Task: estimate the DFT-r2SCAN result for Ag₂MgS₄Si (I4̄).
Answer: avg. Bader vol. (Ag) 22.1 Å³, avg. Bader vol. (Mg) 6.3 Å³, avg. Bader vol. (Si) 5.8 Å³ and avg. Bader vol. (S) 29.2 Å³

Task: estimate the r2SCAN+rVV10 result for Cl₈Li₂SnTh (P1̄).
Answer: avg. Bader vol. (Li) 3.7 Å³, avg. Bader vol. (Th) 20.2 Å³, avg. Bader vol. (Sn) 22.5 Å³ and avg. Bader vol. (Cl) 34.6 Å³

Q: What does r2SCAN+rVV10 give for CsPb3Cl7 (C2/m)?
A: The avg. Bader vol. (Cs) is 37.6 Å³, the avg. Bader vol. (Pb) is 23.9 Å³ and the avg. Bader vol. (Cl) is 31.3 Å³.

Task: estimate the DFT-r2SCAN result for AgCaGeSr (F4̄3m).
Answer: avg. Bader vol. (Sr) 19.4 Å³, avg. Bader vol. (Ca) 15.3 Å³, avg. Bader vol. (Ag) 31.9 Å³ and avg. Bader vol. (Ge) 38.5 Å³

Q: What does DFT-r2SCAN give for Ag₄CuPd (C2/m)?
A: The avg. Bader vol. (Pd) is 17.1 Å³, the avg. Bader vol. (Cu) is 13.1 Å³ and the avg. Bader vol. (Ag) is 16.3 Å³.

Task: estimate the DFT-r2SCAN result for Cl₆Li₂NaPd (P1).
Answer: avg. Bader vol. (Na) 9.1 Å³, avg. Bader vol. (Li) 3.7 Å³, avg. Bader vol. (Pd) 14.2 Å³ and avg. Bader vol. (Cl) 30.0 Å³

Task: estimate the DFT-r2SCAN result for RaPb3O4 (P-62c).
Answer: avg. Bader vol. (Ra) 28.6 Å³, avg. Bader vol. (Pb) 28.7 Å³ and avg. Bader vol. (O) 15.1 Å³

Q: What does DFT-r2SCAN give for CuRhTi₄ (P4/mmm)?
A: The avg. Bader vol. (Ti) is 12.7 Å³, the avg. Bader vol. (Rh) is 20.9 Å³ and the avg. Bader vol. (Cu) is 18.3 Å³.

Q: What does DFT-r2SCAN give for Pd3PtCu4 (P4/mmm)?
A: The avg. Bader vol. (Pd) is 15.5 Å³, the avg. Bader vol. (Pt) is 17.0 Å³ and the avg. Bader vol. (Cu) is 10.7 Å³.

Q: What does DFT-r2SCAN give for K2LiVO4 (C2/m)?
A: The avg. Bader vol. (K) is 19.3 Å³, the avg. Bader vol. (Li) is 3.1 Å³, the avg. Bader vol. (V) is 7.5 Å³ and the avg. Bader vol. (O) is 17.8 Å³.

Task: estimate the DFT-r2SCAN result for RuIr6Zn (P4/mmm).
Answer: avg. Bader vol. (Ru) 12.2 Å³, avg. Bader vol. (Ir) 15.1 Å³ and avg. Bader vol. (Zn) 9.4 Å³

Q: What does r2SCAN+rVV10 give for I₄Rb₃Tl (I4/mmm)?
A: The avg. Bader vol. (Rb) is 30.2 Å³, the avg. Bader vol. (Tl) is 36.2 Å³ and the avg. Bader vol. (I) is 60.9 Å³.

Q: What does DFT-r2SCAN give for Co₅Ir₃ (Cmmm)?
A: The avg. Bader vol. (Co) is 10.1 Å³ and the avg. Bader vol. (Ir) is 16.5 Å³.

Q: What does DFT-r2SCAN give for HgReTi₂ (P4/mmm)?
A: The avg. Bader vol. (Ti) is 10.2 Å³, the avg. Bader vol. (Re) is 22.6 Å³ and the avg. Bader vol. (Hg) is 24.0 Å³.

Task: estimate the DFT-r2SCAN result for BIN₂Sr₂ (P2₁/m).
Answer: avg. Bader vol. (Sr) 19.8 Å³, avg. Bader vol. (B) 4.0 Å³, avg. Bader vol. (N) 24.1 Å³ and avg. Bader vol. (I) 53.0 Å³

Q: What does DFT-r2SCAN give for O₇SrV₂Zn (P2₁/c)?
A: The avg. Bader vol. (Sr) is 16.3 Å³, the avg. Bader vol. (Zn) is 9.9 Å³, the avg. Bader vol. (V) is 7.5 Å³ and the avg. Bader vol. (O) is 15.2 Å³.

Q: What does r2SCAN+rVV10 give for Cl₃Cs₂IPd (Amm2)?
A: The avg. Bader vol. (Cs) is 37.7 Å³, the avg. Bader vol. (Pd) is 24.8 Å³, the avg. Bader vol. (I) is 49.9 Å³ and the avg. Bader vol. (Cl) is 32.1 Å³.

Task: estimate the DFT-r2SCAN result for AlMg (I4₁/a).
Answer: avg. Bader vol. (Mg) 7.6 Å³ and avg. Bader vol. (Al) 32.5 Å³

Q: What does DFT-r2SCAN give for Al₃Ti₄Zn (P4/mmm)?
A: The avg. Bader vol. (Ti) is 12.8 Å³, the avg. Bader vol. (Zn) is 18.6 Å³ and the avg. Bader vol. (Al) is 19.3 Å³.

Q: What does DFT-r2SCAN give for Al₄La₃Sn₂ (C2/m)?
A: The avg. Bader vol. (La) is 25.2 Å³, the avg. Bader vol. (Al) is 19.2 Å³ and the avg. Bader vol. (Sn) is 38.5 Å³.

Q: What does r2SCAN+rVV10 give for Nb₂SiTe₄ (P2₁/c)?
A: The avg. Bader vol. (Nb) is 14.8 Å³, the avg. Bader vol. (Si) is 16.1 Å³ and the avg. Bader vol. (Te) is 33.8 Å³.

Q: What does DFT-r2SCAN give for GePt₃ (C2/m)?
A: The avg. Bader vol. (Pt) is 16.8 Å³ and the avg. Bader vol. (Ge) is 11.1 Å³.

Q: What does r2SCAN+rVV10 give for In₂SnTe₄ (P4̄2m)?
A: The avg. Bader vol. (In) is 25.2 Å³, the avg. Bader vol. (Sn) is 33.9 Å³ and the avg. Bader vol. (Te) is 47.9 Å³.

Q: What does r2SCAN+U+rVV10 give for Rb6VCl8 (Fm-3m)?
A: The avg. Bader vol. (Rb) is 28.0 Å³, the avg. Bader vol. (V) is 12.1 Å³ and the avg. Bader vol. (Cl) is 35.3 Å³.